Simulation summary

Within DFT (r2SCAN), monoclinic EuGdAl$_3$O$_7$ (space group P2$_1$) is found to have an energy above hull of 8 meV/atom, a cohesive energy of 6.47 eV/atom and a density of 5.34 g/cm³.
Within DFT (r2SCAN), tetragonal Pd$_5$ZnAs (space group P4/mmm) is found to have a bulk modulus of 164 GPa.
Within DFT (r2SCAN), hexagonal DyCd$_2$ (space group P6/mmm) is found to have a permittivity at 633 nm (ε1) of -7.4 and a permittivity at 633 nm (ε2) of 12.
The (010) surface of SrIn2Se4 (space group Fddd) (ending in half a plane of Sr over Se, from the bulk band edges) was studied in r2SCAN+rVV10, where its surface ionization energy equals 4.72 eV.
Within DFT (r2SCAN), orthorhombic NbNi$_5$Pt$_6$ (space group Cmmm) is found to have a site moments (Nb) of -0.13 μB.
Within DFT (r2SCAN), tetragonal ZrTiAs (space group I4/mmm) is found to have a net magnetic moment of 0.00 μB per atom.
Within r2SCAN+rVV10, monoclinic Rb$_2$Ba$_3$Cu$_2$Sb$_2$S$_{10}$ (space group C2/m) is found to have an electron density of states mass of 2.8 m_e, an effective density of conduction states at 300 K of 1.2e+20 per cm³, a distance to the next conduction band of 0.07 eV, a hole mass of 3.1 m_e, a hole density of states mass of 5.2 m_e and an effective density of valence states at 300 K of 3e+20 per cm³.
trigonal Cs$_3$SrHg$_2$F$_9$ (space group P-3m1) was studied in r2SCAN shifted to the HSE06 gap, where its onset of direct absorption at 1 per μm equals 4.21 eV, its calculated onset above band gap equals 0.21 eV, its onset of direct absorption at 10 per μm equals 5.92 eV, its direct absorption at 589 nm equals 0.00 per μm and its efficiency of an ideal solar cell 0.5 μm thick by direct absorption equals 0.0 %.
Within DFT (r2SCAN), monoclinic La$_2$AuGa$_2$ (space group C2/m) is found to have a nearest neighbours (Ga–Ga) of 2.52 Å, a nearest neighbours (Au–Ga) of 2.66 Å and a nearest neighbours (La–Ga) of 3.21 Å.
Within vdW-DF2, Mg2SnSiN4 (space group I-42m) (+0.5% uniaxial strain along [001]) is found to have a calculated band gap of 1.53 eV.
Within r2SCAN+rVV10 with HSE06 band edges, I on the Te site ($\mathrm{I_{Te}}$) in 2H-MoTe$_2$ is found to have a transition level above valence band (+1/0) of 0.95 eV and a transition level below conduction band (+1/0) of 0.23 eV.
cubic MgNiRhSn (space group F-43m) was studied in DFT (r2SCAN), where its wavelength (dip in reflectance) equals 430 nm and its reflectance (dip in reflectance) equals 37 %.